{"compound": "ordered Pb3SnSe1.5Te2.5", "space_group": "No. 38", "method": "GFN1-xTB (tight binding)", "cell volume (32 atoms) [Å³]": 873.9}
{"compound": "rock-salt PbSe", "space_group": "Fm-3m", "method": "GGA-PBE", "cell volume [Å³]": 245.3, "number of formula units Z": 4}
{"compound": "LiZnCl3", "space_group": "Cmc21", "method": "LDA", "cell volume (20 atoms) [Å³]": 397.7}
{"compound": "Ag3Cu3Sn2", "space_group": "No. 160", "method": "GGA-PBE", "cell volume (hexagonal axes, Z = 3) [Å³]": 414.3}
{"compound": "AuIn4", "space_group": "C2/m", "method": "PET-OMat-S (machine-learned potential)", "cell volume (10 atoms) [Å³]": 262.2, "volume per atom [Å³]": 26.22}
{"compound": "RbCu2I2Br", "space_group": "P21/m", "method": "r2SCAN+rVV10", "cell volume (Z = 2) [Å³]": 368.2}
{"compound": "SrMgVN3", "space_group": "No. 15", "method": "r²SCAN", "cell volume [Å³]": 596.2, "number of formula units Z": 8, "volume per atom [Å³]": 12.42}
{"compound": "BaAg4Te3", "space_group": "No. 123", "method": "r2SCAN+rVV10", "cell volume [Å³]": 217.0, "number of atoms in the cell": 8}